Calculated properties

* vacancy-ordered double perovskite SnCs2Cl6: r2SCAN+rVV10 phonon entropy at 50 K 67.5 J/(mol K), phonon entropy at 100 K 156.6 J/(mol K), phonon entropy at 200 K 283.5 J/(mol K), phonon entropy at 298 K 366.3 J/(mol K), phonon entropy at 600 K 518.4 J/(mol K), phonon entropy at 1000 K 632.7 J/(mol K)
* AlYSe3 [Cmc2_1, No. 36]: r2SCAN+rVV10 phonon entropy at 50 K 24.0 J/(mol K), phonon entropy at 100 K 66.0 J/(mol K), phonon entropy at 200 K 131.5 J/(mol K), phonon entropy at 298 K 176.0 J/(mol K), phonon entropy at 600 K 260.0 J/(mol K), phonon entropy at 1000 K 323.0 J/(mol K)
* Sn7Ti3O20 [Cmmm, No. 65]: r²SCAN phonon entropy at 50 K 21 J/(mol K), phonon entropy at 100 K 105 J/(mol K), phonon entropy at 200 K 318 J/(mol K), phonon entropy at 298 K 516 J/(mol K), phonon entropy at 600 K 957 J/(mol K), phonon entropy at 1000 K 1320 J/(mol K)
* In3Au3Sr [Pmmn, No. 59]: r²SCAN phonon entropy at 50 K 74.2 J/(mol K), phonon entropy at 100 K 163.8 J/(mol K), phonon entropy at 200 K 275.8 J/(mol K), phonon entropy at 298 K 343.0 J/(mol K), phonon entropy at 600 K 464.1 J/(mol K), phonon entropy at 1000 K 553.0 J/(mol K)
* murdochite-type MnNi6O8: r2SCAN+U phonon entropy at 50 K 8 J/(mol K), phonon entropy at 100 K 46 J/(mol K), phonon entropy at 200 K 158 J/(mol K), phonon entropy at 298 K 261 J/(mol K), phonon entropy at 600 K 489 J/(mol K), phonon entropy at 1000 K 672 J/(mol K)
* GeSbSe [Pnna, No. 52]: r2SCAN+rVV10 phonon entropy at 50 K 22.2 J/(mol K), phonon entropy at 100 K 50.4 J/(mol K), phonon entropy at 200 K 92.1 J/(mol K), phonon entropy at 298 K 119.7 J/(mol K), phonon entropy at 600 K 170.7 J/(mol K), phonon entropy at 1000 K 208.5 J/(mol K)
* Ni2CaSi [P6_3/mmc, No. 194]: r²SCAN phonon entropy at 50 K 7.6 J/(mol K), phonon entropy at 100 K 33.2 J/(mol K), phonon entropy at 200 K 81.2 J/(mol K), phonon entropy at 298 K 115.6 J/(mol K), phonon entropy at 600 K 182.0 J/(mol K), phonon entropy at 1000 K 232.0 J/(mol K)
* SnCaO3 [R-3, No. 148]: r²SCAN phonon entropy at 50 K 4.5 J/(mol K), phonon entropy at 100 K 20.5 J/(mol K), phonon entropy at 200 K 59.5 J/(mol K), phonon entropy at 298 K 94.5 J/(mol K), phonon entropy at 600 K 170.5 J/(mol K), phonon entropy at 1000 K 231.5 J/(mol K) [measured: SnCaO3 (Pnma): standard entropy = 83.7 J/(mol K) (298 K)]
* AgYBaTe3 [Cmcm, No. 63]: r2SCAN+rVV10 phonon entropy at 50 K 54.0 J/(mol K), phonon entropy at 100 K 127.8 J/(mol K), phonon entropy at 200 K 222.0 J/(mol K), phonon entropy at 298 K 280.2 J/(mol K), phonon entropy at 600 K 383.4 J/(mol K), phonon entropy at 1000 K 459.6 J/(mol K)
* RuLuBa2O6 [Fm-3m, No. 225]: r²SCAN phonon entropy at 50 K 20 J/(mol K), phonon entropy at 100 K 72 J/(mol K), phonon entropy at 200 K 169 J/(mol K), phonon entropy at 298 K 245 J/(mol K), phonon entropy at 600 K 401 J/(mol K), phonon entropy at 1000 K 525 J/(mol K)
* SmCrS3 [Pnma]: r²SCAN phonon entropy at 50 K 10.0 J/(mol K), phonon entropy at 100 K 37.5 J/(mol K), phonon entropy at 200 K 94.0 J/(mol K), phonon entropy at 298 K 136.5 J/(mol K), phonon entropy at 600 K 219.0 J/(mol K), phonon entropy at 1000 K 282.0 J/(mol K)
* InCuPt2 [P4/mmm, No. 123]: r²SCAN phonon entropy at 50 K 21.2 J/(mol K), phonon entropy at 100 K 62.8 J/(mol K), phonon entropy at 200 K 122.4 J/(mol K), phonon entropy at 298 K 160.0 J/(mol K), phonon entropy at 600 K 228.8 J/(mol K), phonon entropy at 1000 K 279.2 J/(mol K)